Formula & Symmetry & Case & Theory & Result \\
\hline
F1 O3 Sc1 Te1 & Pnna & vanadium substitutional on Sc, 4d position, fractional coordinates 0.07, 0.25, 0.25 & r²SCAN with HSE06 band edges & (+1/+2) thermodynamic transition level below the conduction band edge 4.32 eV; (0/+1) thermodynamic transition level above the valence band edge 1.73 eV; (0/+1) thermodynamic transition level below the conduction band edge 2.86 eV; (-1/0) thermodynamic transition level above the valence band edge 3.31 eV; (-1/0) thermodynamic transition level below the conduction band edge 1.28 eV \\
indium niobate & C2/m & N substitutional on O (NO), lattice site 4i, frac. coords [0.25, 0, 0.65] & r²SCAN with HSE06 band edges & (+2/+3) thermodynamic transition level below the conduction band edge 4.01 eV \\